Calculated properties

- YGaAl [Pnma]: r2SCAN net magnetic moment μ 0.0 μB per atom
- CoNi$_{5}$Rh [Cm]: r2SCAN net magnetic moment μ 0.9 μB per atom